{"formula": "Sn2S3Se", "sg": "Imm2", "xc": "DFT (PBEsol)", "unit cell volume (24 atoms) [Å³]": 575.3, "volume per atom [Å³]": 23.97}
{"formula": "bcc In", "xc": "DFT (PBE)", "unit cell volume [Å³]": 55.45, "number of atoms in the cell": 2}
{"formula": "GaAl2InN4", "sg": "Pmm2", "xc": "vdW-DF-C09", "unit cell volume [Å³]": 100.6, "number of formula units Z": 1}
{"formula": "Au2 Cd1 Sn7", "sg": "R3m, no. 160", "xc": "DFT (PBEsol)", "unit cell volume (hexagonal axes, Z = 3) [Å³]": 878.4}
{"formula": "La1 Pb3", "sg": "R-3m, no. 166", "xc": "DFT (PBEsol)", "unit cell volume (hexagonal axes, Z = 3) [Å³]": 349.0}
{"formula": "Al1 N3 Sc2", "sg": "C2/m, no. 12", "xc": "DFT-LDA", "unit cell volume (24 atoms) [Å³]": 242.8}
{"formula": "In3 Zr5", "sg": "P6₃/mcm, no. 193", "xc": "DFT (r2SCAN)", "unit cell volume (Z = 2) [Å³]": 368.6, "volume per atom [Å³]": 23.04}
{"formula": "Cl2 Ge1 I2 Pb1", "sg": "R-3m, no. 166", "xc": "DFT-LDA", "unit cell volume (hexagonal axes) [Å³]": 536.2, "number of atoms in the cell": 18}